DFT results

compound & space group & system & method & result \\
\hline
FeSbO$_{2}$F$_{2}$ & C2/c, monoclinic & - & r²SCAN+U & V$_{zz}$(O) -7.78 ×10²¹ V/m²; O-site field-gradient asymmetry parameter 0.70; unsigned quadrupole coupling constant (QCC) of O 4.82 MHz; highest NQR transition frequency for O 1.34 MHz; V$_{zz}$(F) 9.33 ×10²¹ V/m²; F-site field-gradient asymmetry parameter 0.16 \\
Zn$_{7}$Fe & Fm$\bar{3}$m, cubic & (2 1 1) face & DFT-r2SCAN & work function 4.28 eV \\
NbTlO$_{4}$ & Pnc2, orthorhombic & - & AK13 & orientationally averaged effective hole mass (harmonic average) 2.085 m_0 \\
BaMnFeP2 & I-4m2 & - & DFT-r2SCAN & magnetic moment 0.20 μB per atom \\